{"formula": "Gd3ScO6", "sg": "#36", "xc": "r²SCAN", "remark": "the magnetic order is undecided", "magnetic moment [μB per formula unit]": 0.00}
{"formula": "Hf2AsTe2", "sg": "R-3m", "xc": "r2SCAN+rVV10", "net moment [μB/formula unit]": 0.00}
{"formula": "FePt2Cu", "sg": "P4/mmm", "xc": "GGA-PBEsol", "remark": "other calculations of this phase find no net moment", "net magnetic moment [μB/formula unit]": 3.43}
{"formula": "2H-vanadium diselenide", "sg": "#194", "xc": "SCAN", "remark": "other calculations of this phase find no net moment", "magnetic moment [μB per formula unit]": 1.00}